* Ni$_{2}$Pt$_{2}$Co$_{2}$FeMn in #123: r²SCAN (remark: doubtful: it relaxed to a cell whose proportions differ from the given one's by over 8%) cell volume 200.8 Å³, number of atoms in the cell 16